HSE03 gives hexagonal vanadium diboride a DOS within ~0.4 eV of E_F of 0.302 states/eV per atom.

BEEF-vdW predicts that Sc9Al3O2 [P-3m1] has a DOS within ~0.4 eV of E_F of 0.864 states/eV per atom.

AM05 predicts that hexagonal ScAuGa [P-6m2] has a DOS within ~0.4 eV of E_F of 0.519 states/eV per atom.

r2SCAN meta-GGA gives monoclinic Co6NiPd [Pm] (Pm site ordering, fraction of unlike pairs = 56%) a DOS within ~0.4 eV of E_F of 0.788 states/eV per atom, a spin polarization around the Fermi energy of -66.87 %, a highest spin magnetic moment among all atomic sites of 1.968 Bohr magnetons and a relative energy E_rel (reference: Pmm2 ordering) of -0.637 meV/atom.

HSE06 hybrid DFT gives a phosphorus-for-oxygen substitution (P_O) in tetragonal Cu6InO8 [I4/mmm] (on 1 of 16 sublattice sites) a DOS within ~0.4 eV of E_F of 0.269 states/eV per atom.

DFT (PBEsol) gives trigonal NbWCo10 [P312] a DOS within ~0.4 eV of E_F of 1.339 states/eV per atom, a spin polarization around the Fermi energy of -27.48 % and a highest spin magnetic moment among all atomic sites of 1.048 Bohr magnetons.

r2SCAN meta-GGA predicts that cubic TiAuZn2 [Fm-3m] has a DOS within ~0.4 eV of E_F of 0.749 states/eV per atom.

r2SCAN meta-GGA predicts that a neutral aluminum monovacancy (V_Al) in trigonal La3CuAl3Si2 [P31m] (cell size N_atoms = 27) has a DOS within ~0.4 eV of E_F of 0.443 states/eV per atom.

r2SCAN meta-GGA predicts that orthorhombic Sc3Mn2CuPb3 [Amm2] has a DOS within ~0.4 eV of E_F of 0.539 states/eV per atom, a spin polarization around the Fermi energy of -46.67 % and a highest spin magnetic moment among all atomic sites of 3.732 Bohr magnetons.

GAM predicts that hexagonal BaSr3Ga4Si4 [P-6m2] has a DOS within ~0.4 eV of E_F of 0.422 states/eV per atom and an alloy formation enthalpy from the P-6m2 parent compounds SrGaSi and BaGaSi of 7.311 meV/atom.

HSE06 hybrid DFT gives monoclinic Zr6AlGa2C3 [C2/m] a DOS within ~0.4 eV of E_F of 0.275 states/eV per atom, a maximum zone-centre vibrational frequency of the computational cell of 601.8 cm^-1 and an alloy formation enthalpy from the R-3m parent compounds Zr2GaC and Zr2AlC of 3.021 meV/atom.

DFT (PBEsol) predicts that tetragonal MoZrTi2O8 [P422] (under 3 GPa) has a DOS within ~0.4 eV of E_F of 0.238 states/eV per atom, a spin polarization around the Fermi energy of 43.09 % and a highest spin magnetic moment among all atomic sites of 1.505 Bohr magnetons.

r²SCAN-L predicts that orthorhombic ordered MoSi0.5Ge1.5 [Amm2] has a DOS within ~0.4 eV of E_F of 0.206 states/eV per atom.

r2SCAN meta-GGA gives tetragonal CaRh2P2 [I4/mmm] a DOS within ~0.4 eV of E_F of 0.499 states/eV per atom.

GAM gives B5Al3P5As3 [P3m1] a DOS within ~0.4 eV of E_F of 0.086 states/eV per atom.

DFT (PBEsol) gives Lu substituting for Sc (site 2 of 2) in Sc8GeAs5 [I-4] (1 in 16) a DOS within ~0.4 eV of E_F of 0.839 states/eV per atom.

HSE06 hybrid DFT predicts that a neutral Pt-on-Ti antisite in ZrTi2Pt9 [P4/mmm] (24-atom cell) (remark: doubtful: the average over energy may be far from the value at the Fermi level itself, and can even change the other way) has a DOS within ~0.4 eV of E_F of 0.371 states/eV per atom.

DFT (PBEsol) predicts that tetragonal MgZrRuRh [P-42m] has a DOS within ~0.4 eV of E_F of 0.520 states/eV per atom, a G_VRH of 74.07 GPa, a Hill Young's modulus E_H of 193.0 GPa, a maximum zone-centre vibrational frequency of the computational cell of 331.2 cm^-1, a ν_H of 0.303 and a longitudinal acoustic velocity (polycrystalline average) of 5.581 km/s.

MGGAC gives MnNiZn6 [I4/mmm] (at 12 GPa) a DOS within ~0.4 eV of E_F of 0.304 states/eV per atom and a highest spin magnetic moment among all atomic sites of 3.252 Bohr magnetons.

DFT (PBEsol) predicts that tetragonal Ti5WZn2 [I4/mmm] has a DOS within ~0.4 eV of E_F of 1.287 states/eV per atom.

vdW-DF-C09 predicts that a palladium-for-nickel substitution (Pd_Ni) in cubic ZrNi4In [F-43m] (on 1 of 16 sublattice sites) has a DOS within ~0.4 eV of E_F of 0.839 states/eV per atom.

DFT-LDA predicts that orthorhombic SnGe8Pb3 [Pmm2] has a DOS within ~0.4 eV of E_F of 0.172 states/eV per atom.

HSE06 hybrid DFT predicts that a rhodium-for-niobium substitution (Rh_Nb) in AlB2-type niobium diboride (on 1 of 8 sublattice sites) has a DOS within ~0.4 eV of E_F of 0.268 states/eV per atom.

r²SCAN+SOC gives LaInAl [P31m] a DOS within ~0.4 eV of E_F of 0.556 states/eV per atom.

HSE06 hybrid DFT gives MgSc6Cu5 [Cmmm] a DOS within ~0.4 eV of E_F of 0.570 states/eV per atom.

BEEF-vdW predicts that Pu2BiSb [P4/mmm] has a DOS within ~0.4 eV of E_F of 3.307 states/eV per atom, a spin polarization around the Fermi energy of 89.09 %, a highest spin magnetic moment among all atomic sites of 5.184 Bohr magnetons and an alloy formation enthalpy from the Fm-3m parent compounds PuBi and PuSb of 7.716 meV/atom.

DFT (PBEsol) predicts that a zinc-for-aluminum substitution (Zn_Al) (site 2 of 3) in orthorhombic FeAl6 [Cmcm] (on 1 of 24 sublattice sites) has a DOS within ~0.4 eV of E_F of 0.325 states/eV per atom.

SCAN+rVV10 gives TaSn2Pt2Se10 [P-3m1] (-0.8% uniaxial strain along [1-100]) a DOS within ~0.4 eV of E_F of 0.190 states/eV per atom.

rVV10 predicts that a neutral selenium monovacancy (V_Se) (site 1 of 6) in trigonal Hf5S2Se6Te2 [P3m1] (cell size N_atoms = 45) has a DOS within ~0.4 eV of E_F of 0.333 states/eV per atom.

BEEF-vdW gives monoclinic ordered W0.6875Mo0.3125 [Pm] a DOS within ~0.4 eV of E_F of 0.538 states/eV per atom.

r2SCAN meta-GGA predicts that orthorhombic Ca2Zn4Al3Ga [C222] has a DOS within ~0.4 eV of E_F of 0.327 states/eV per atom, a G_VRH of 41.68 GPa, a Hill Young's modulus E_H of 103.9 GPa, a maximum zone-centre vibrational frequency of the computational cell of 291.4 cm^-1, an alloy formation enthalpy from the I4/mmm parent compounds CaZn2Al2 and CaZn2Ga2 of -0.936 meV/atom and a ν_H of 0.246.

SCAN predicts that cubic LiRuNiGa [F-43m] has a DOS within ~0.4 eV of E_F of 0.775 states/eV per atom.